Calculated properties

[r²SCAN] Cu2Cd0.125Zn0.875GeS4 [Pmn21, no. 31], random substitutional alloy: mixing enthalpy = 1.6 meV atom⁻¹, ΔH_mix/[x(1 − x)] = 0.118 eV per shared site, mass per unit volume = 4.43 g/cm^3, volume expansion relative to Vegard's rule = 0.0 %
[r²SCAN] monoclinic F4 K2 O2 Tc1 [C2/m, no. 12]: formation energy relative to the convex hull = 47 meV atom⁻¹, cohesive energy (E_coh) = 4.33 eV/atom, mass per unit volume = 3.54 g/cm^3
[r²SCAN shifted to the HSE06 gap] monoclinic Cu2 Mg3 O12 P3 [C2/c, no. 15]: zero-frequency electronic refractive index = 1.69, optical dielectric constant = 2.86, refractive index at 589 nm = 1.72, birefringence Δn at long wavelengths = 0.055, birefringence Δn at 589 nm = 0.069, direct absorption onset at α = 1 μm⁻¹ = 2.40 eV
[r²SCAN+rVV10] CuNbO3 [C2/m], (110) surface: surface electron affinity χ from a semilocal functional = 5.09 eV, VBM depth below vacuum (semi-local functional) = 6.36 eV
[r²SCAN] rhombohedral Ca2 Pt9 Y1 [R-3m, no. 166]: Y 4d orbital occupancy per atom = 1.8, band center ε_4d − E_F of occupied Y states = -3.29 eV, Pt 5d orbital occupancy per atom = 9.1, band center ε_5d − E_F of occupied Pt states = -3.42 eV
[r²SCAN] tetragonal Au1 C1 Ti2 V1 [P4/mmm, no. 123]: Ti 3d PDOS at E_F (states/eV/Ti atom) = 0.63, V 3d PDOS at E_F (states/eV/V atom) = 0.77, Au 5d PDOS at E_F (states/eV/Au atom) = 0.12, C 2p PDOS at E_F (states/eV/C atom) = 0.055
[HSE] monoclinic ordered ScCuSTe0.5Se0.5 [Cm, no. 8]: lowest zone-center optical phonon frequency (negative if imaginary) = 68.90 cm^-1
[HISS] FrKI2 [R-3m], (10-10) surface, 12.0 Å film (remark: doubtful: it includes the strain energy of another functional's geometry): surface formation energy = 0.20 J/m2
[r²SCAN] VMn3Pd12 [P4/mmm]: volume per atom = 14.8 A^3/atom
[r²SCAN] Y3Co7Pt2 [R-3m]: lattice parameter a = 5.059 Å, lattice parameter c = 25.24 Å, mass per unit volume = 9.522 g/cm^3, mean nearest-neighbour (NN) spacing = 2.584 Å
[r²SCAN+rVV10] C12H12N2Te2 [P-1]: effective mass of holes in the [101] direction = 0.66 m0, effective mass of holes in a direction inclined at 9° to [10−1] = 2.0 m0, m_h* (3° from b*) = 10 m0
[HISS] monoclinic Ag6 Co3 Cu6 Ru1 [Pm, no. 6], +0.5% strain applied along the [100] axis: calculated energy band gap = 0.00 eV
[r²SCAN] HfCuAl [P-6m2]: unscreened plasma frequency = 4.21 eV, rms band velocity at the Fermi level = 4.91 ×10⁵ m/s, figure of merit ρ_0λ = 14.0 ×10⁻¹⁶ Ω m², lowest plasma frequency ω_p = 4.03 eV, maximum plasma frequency = 4.55 eV, ρ × λ (best axis) = 11.7 ×10⁻¹⁶ Ω m²
[r²SCAN] rhombohedral F6 Na1 Ru1 [R-3, no. 148], biaxially strained by +1% in the (0001) plane, cell otherwise fixed: total magnetic moment per atom = 0.38 μB per atom
[r²SCAN] monoclinic Ga1 Ir2 Sn3 Sr2 [Cm, no. 8]: 450 nm reflectance = 40 %, 550 nm reflectance = 42 %, 633 nm reflectance = 51 %, 650 nm reflectance = 52 %
[r²SCAN+U shifted to the HSE06 gap] triclinic Ca7 Mn5 O22 Sr1 Ti3 [P1, no. 1]: zero-frequency electronic refractive index = 2.26, optical dielectric constant = 5.10, refractive index at 589 nm = 2.49, birefringence Δn at long wavelengths = 0.054, birefringence Δn at 589 nm = 0.216, direct absorption onset at α = 1 μm⁻¹ = 1.85 eV
[HSE] amorphous TiO2, Cl on O's site (remark: this method failed its lab check; a learned potential made the glass): σ[ε(+1/0)] over sites, level referenced to the VBM = 0.25 eV, σ[ε(0/-1)] over sites, level referenced to the VBM = 0.16 eV
[TASK] monoclinic Ag4 Ge2 Hg1 S7 [Cc, no. 9]: calculated E_g,dir^TASK − E_g,fund^TASK = 0.07 eV
[r²SCAN] orthorhombic Au1 Nb1 S3 [Cmcm, no. 63]: shortest Au–S bond length = 2.36 Å, shortest Nb–S bond length = 2.52 Å
[r²SCAN] Co2NiGa [P4/mmm], spins up-up-down-down: density of states within about 0.4 eV of the Fermi energy = 0.880 states/eV per atom, largest local magnetic moment (spin contribution) = 1.741 μ_B, ΔE with respect to the parallel-spin start = 84.94 meV per Co atom
[r²SCAN shifted to the HSE06 gap] Fr3(B12H12)At [R-3m]: zero-frequency electronic refractive index = 1.79, optical dielectric constant = 3.22, refractive index at 589 nm = 1.83, birefringence Δn at long wavelengths = 0.008, birefringence Δn at 589 nm = 0.009, V_d = 34
[r²SCAN] tetragonal O6 Sr2 W1 Zn1 [I4/m, no. 87]: total magnetic moment per atom = 0.00 μB per atom
[EAM (force field)] Ta3W2Ti [P3m1]: incompressibility = 199 GPa
[r²SCAN] orthorhombic K2 Ni3 Se4 [Fmmm, no. 69]: formation energy relative to the convex hull = 0.0 meV atom⁻¹, cohesive energy (E_coh) = 3.61 eV/atom, mass per unit volume = 4.49 g/cm^3
[r²SCAN] orthorhombic Cu4 Sc1 Y1 [Immm, no. 71]: V_zz at the Y nucleus = -3.36 ×10²¹ V/m², (V_xx − V_yy)/V_zz at the Y site = 0.45, V_zz at the Sc nucleus = 1.23 ×10²¹ V/m², (V_xx − V_yy)/V_zz at the Sc site = 0.91, size of the Sc NMR quadrupolar coupling C_Q = 6.53 MHz, highest Sc NQR frequency = 1.27 MHz
[r²SCAN+rVV10] glassy Al0.39Si0.31Hf0.21Zr0.09O0.72N0.72 (remark: a learned potential made the glass): harmonic specific heat at 500 K = 0.584 J g⁻¹ K⁻¹, harmonic specific heat at 600 K = 0.615 J g⁻¹ K⁻¹
[MACE-MPA-0 (machine-learned potential)] famatinite Cu3SbS4, hafnium-on-antimony substitution (Hf_{Sb}), on 1 of 4 sublattice sites: substitutional energy = -3.68 eV
[HSE] tetragonal Ce2 N2 Te1 [I4/mmm, no. 139]: calculated smallest direct gap = 1.47 eV, calculated electronic band gap E_g with SOC included = 1.17 eV, calculated direct band gap with SOC = 1.17 eV
[GGA-PBEsol] tetragonal Fe1 N1 Ni2 Zn1 [P4/mmm, no. 123]: lowest zone-center optical phonon frequency (negative if imaginary) = 144.3 cm^-1
[HSE] cubic ordered Mg0.75Cd0.25S [P-43m, no. 215]: calculated smallest direct gap = 3.77 eV
[r²SCAN] Rh2CoSn [I4/mmm]: mass per unit volume = 10.83 g/cm^3, decomposition energy (negative if stable) = 15 meV atom⁻¹, cohesive energy (E_coh) = 4.98 eV/atom, DOS(E_F) = 0.35 per eV per atom
[r²SCAN shifted to the HSE06 gap] monoclinic Ge1 Na2 Rh2 Se6 [C2/m, no. 12]: calculated E_onset − E_g = 0.20 eV, direct absorption onset at α = 10 μm⁻¹ = 2.22 eV, optical absorption coefficient for vertical transitions at a wavelength of 589 nm = 3.3 per μm, ideal PCE at 0.5 μm absorber thickness (direct transitions only) = 19.2 %